Er5Au2Sb (I4/mcm) by DFT-r2SCAN → optical reflectivity R at 450 nm 41 %, optical reflectivity R at 550 nm 47 %, optical reflectivity R at 633 nm 54 %, optical reflectivity R at 650 nm 54 %
Np3AlRb2O12 (C2/m) by r2SCAN+U → principal component of the electric field gradient at the rubidium site 0.48 ×10²¹ V/m², asymmetry parameter η of the Rb EFG tensor 0.39, Rb quadrupolar coupling constant CQ (absolute value) 1.56 MHz, maximum rubidium nuclear quadrupole resonance (NQR) frequency 0.801 MHz, principal component of the electric field gradient at the aluminum site 0.41 ×10²¹ V/m², asymmetry parameter η of the Al EFG tensor 0.37
SnSc6Te10 (R-3m), -1.5% biaxial strain in the (0001) plane by HSE06+D3 → lattice parameter a 4.100 Å, c-axis lattice parameter 104.5 Å, ρ_calc 5.449 g/cm³, mean nearest-neighbor separation 2.888 Å, shortest Sn–neighbor distance in the first coordination shell 3.096 Å, largest Sn–ligand distance in the first coordination shell 3.096 Å
Fr3NaMn2Cl8 (P-3m1) by r2SCAN+U+rVV10 shifted to the HSE06 gap → RI (long-wavelength limit) 1.66, high-frequency dielectric constant 2.76, index of refraction at 589 nm 1.68, optical anisotropy Δn in the long-wavelength limit 0.028, optical birefringence at 589 nm 0.030, νd 44
Ag2CsI2Br (P21/m) by r2SCAN+rVV10 → average Bader volume of Cs 39.9 Å3, average Bader volume of Ag 21.6 Å3, average Bader volume of I 45.0 Å3, average Bader volume of Br 38.5 Å3
SrSbS2F (P-1), tin substituting for antimony, atomic position 2i: 0.27, 0.6, 0.63 by r2SCAN+rVV10 with HSE06 band edges → unpaired-spin count for q = +1 0.00, unpaired-spin count for q = 0 1, unpaired-spin count for q = -1 0.00
AgCrSnSe3 (Cmcm) by DFT-r2SCAN → mean Cr spin magnetic moment including the spin polarization it induces 3 Bohr magnetons
Sr4As2O (I4/mmm), sulfur substituting for arsenic, under the most favorable growth conditions for the defect by r2SCAN+rVV10 with HSE06 band edges → energy of formation for net charge +1 with the electron chemical potential at the VBM -0.87 eV, energy of formation for net charge 0 with the electron chemical potential at the VBM 0.96 eV
Li2TiSiO5 (P4/nmm) by DFT-r2SCAN → high-frequency dielectric constant ε∞ (r2SCAN) 3.34
ordered CoGe0.5Si0.5 (101) (P21), nonmagnetic calculation by DFT-r2SCAN → workfunction 4.94 eV
PtSc6As2S3 (C2/m) by DFT-r2SCAN → volume-specific absorption cross-section σ_abs/V of a small sphere in H₂O (400–700 nm) 17 μm²/μm³, volume-specific absorption cross-section σ_abs/V of a small sphere in H₂O (700–1350 nm) 12 μm²/μm³
CrW2V (P4/mmm) by DFT-r2SCAN → atomic volume 14.0 Å^3/atom